formula & symmetry & theory & remark & result \\
\hline
Mn$_5$Sc & F$\bar{4}$3m & GGA-PBEsol & not the ground state & unit cell volume (24 atoms) 294.1 Å³; volume per atom 12.25 Å³ \\
WNi & P4/mmm & GGA-PBE & - & unit cell volume 26.86 Å³; number of formula units Z 1; volume per atom 13.43 Å³ \\
CuGe$_{12}$Si$_{16}$Sb$_3$ & P1 & r²SCAN & - & unit cell volume 709.1 Å³; number of atoms in the cell 32 \\
PtAuAl3 & P3m1 & r2SCAN+rVV10 & - & unit cell volume 82.65 Å³; number of formula units Z 1 \\
Rh & Fm$\bar{3}$m & r²SCAN & - & unit cell volume (4 atoms) 55.80 Å³; volume per atom 13.95 Å³ \\
PdNiGeSi & Pmn21 & SevenNet-l3i5 (machine-learned potential) & - & unit cell volume (Z = 2) 115.9 Å³ \\
YNaSTe & R3m & N12-SX & - & unit cell volume (hexagonal axes) 329.7 Å³; number of atoms in the cell 12; volume per atom 27.47 Å³ \\
Sb$_3$S$_2$ & R$\bar{3}$m & PET-OMAD-S (machine-learned potential) & - & unit cell volume (hexagonal axes, 15 atoms) 371.4 Å³ \\
MnAg$_2$Cs$_3$Br$_9$ & P$\bar{3}$m1 & r2SCAN+U+rVV10 & - & unit cell volume (15 atoms) 463.9 Å³ \\
BeHg$_3$S$_4$ & R$\bar{3}$ & r2SCAN+rVV10 & - & unit cell volume (hexagonal axes, 48 atoms) 972.5 Å³ \\
AgAsO3 & R-3 & GGA-PBEsol & - & unit cell volume (hexagonal axes) 356.2 Å³; number of atoms in the cell 30; volume per atom 11.87 Å³ \\
In$_2$Au$_5$Ag & C2 & r²SCAN & - & unit cell volume (32 atoms) 589.3 Å³; volume per atom 18.42 Å³ \\
TaNbMo8 & Cmmm & r2SCAN+SOC & - & unit cell volume (20 atoms) 321.6 Å³ \\
KAmS$_2$O$_8$ & P$\bar{1}$ & r²SCAN & - & unit cell volume (24 atoms) 321.6 Å³ \\
Co$_4$ZrHf$_5$Sc$_4$ & P1 & r²SCAN & - & unit cell volume 268.1 Å³; number of atoms in the cell 14 \\
Co$_7$Mo$_3$Ti$_3$ & R3m & MACE-MPA-0 (machine-learned potential) & - & unit cell volume (hexagonal axes) 499.2 Å³; number of formula units Z 3 \\
Al$_2$Ba$_2$O$_5$ & P4/mmm & r²SCAN & - & unit cell volume 119.8 Å³; number of atoms in the cell 9 \\
Rh$_3$Fe$_2$YSb$_3$ & Imm2 & r²SCAN & - & unit cell volume (Z = 2) 358.0 Å³ \\
Pt$_2$ScSi$_2$ & C2/m & HSE12 & - & unit cell volume (Z = 2) 163.4 Å³ \\
TaAg$_3$S$_4$ & P$\bar{4}$3m & HSE & - & unit cell volume 232.8 Å³; number of formula units Z 1 \\
Al$_2$InP$_2$Sb & I$\bar{4}$m2 & GGA-PBEsol & - & unit cell volume (Z = 2) 297.6 Å³; volume per atom 24.80 Å³ \\
ZrLi$_2$N$_2$ & P$\bar{3}$m1 & r²SCAN & - & unit cell volume (Z = 1) 50.55 Å³ \\
CoAuAl3 & P3m1 & EAM (force field) & - & unit cell volume 84.69 Å³; number of formula units Z 1 \\
Ca2ZrTiO6 & C2/m & SevenNet-l3i5 (machine-learned potential) & - & unit cell volume (20 atoms) 250.3 Å³ \\